Ac3 Co1 O6 in Cmc2_1, No. 36 / r2SCAN+U / other spins edge below the valence band top 0.31 eV / other spins edge above the conduction band bottom 1.65 eV